With HSE06, we obtain for Am2CsCuS4 (Cmcm) a calculated direct gap E_g^dir of 0.64 eV.
With r2SCAN+rVV10, we obtain for hexagonal mercuric oxide a V_zz(O) of -11.7 ×10²¹ V/m², an EFG asymmetry parameter η at the O site of 0.43, a modulus of the oxygen nuclear quadrupole coupling e²Qq/h of 7.25 MHz and a highest-frequency O NQR line of 2.10 MHz.
Calculations on B1 calcium telluride with r2SCAN+rVV10 yield a largest phonon frequency in the Brillouin zone of 226 cm^-1, a highest longitudinal-optic mode frequency at the Brillouin zone centre of 225 cm^-1, a phonon band center of 126 cm^-1, a Debye temperature θ_D from the average phonon frequency of 243 K, a maximum phonon gap of 28 cm^-1 and a zero-point energy (ZPE) of 23.5 meV atom⁻¹.
Calculations on O9P2Pu2 (C2221) with r2SCAN+U yield a formation energy relative to the convex hull of 0.0 meV atom⁻¹ and a mass per unit volume of 5.79 g/cm^3.
With r2SCAN with spin–orbit coupling, we obtain for AcScMoO6 (P312) a spin splitting ΔE_VB of 6 meV, a linear spin-splitting coefficient for holes of 0.15 eV Å and a SOC-induced conduction-band spin splitting of 1 meV.
With r2SCAN+U, we obtain for Sr2PbO4-type manganese orthogermanate (at 600 K) a median phonon MFP for thermal transport of 8.7 nm, a median group speed of heat-conducting phonon modes of 3.5 km s⁻¹ and a median relaxation time of heat-carrying phonons of 2.0 ps.
With r²SCAN, we obtain for O7RhSbY2 (Imma) a Sb a-axis RMS displacement at 298 K of 0.049 angstrom, a square root of the b-axis mean-square displacement of Sb at 298 K of 0.048 angstrom, a 298 K rms displacement ⟨u_c²⟩^(1/2) of antimony atoms of 0.050 angstrom, an O a-axis RMS displacement at 298 K of 0.072 angstrom, a square root of the b-axis mean-square displacement of O at 298 K of 0.070 angstrom and a 298 K rms displacement ⟨u_c²⟩^(1/2) of oxygen atoms of 0.071 angstrom.
With r2SCAN+rVV10, we obtain for Mg3HgSe4 (P-43m) a single-axis rms displacement u_rms (Mg, 0 K) of 0.062 angstrom, a single-axis rms displacement u_rms (Hg, 0 K) of 0.046 angstrom and a single-axis rms displacement u_rms (Se, 0 K) of 0.047 angstrom.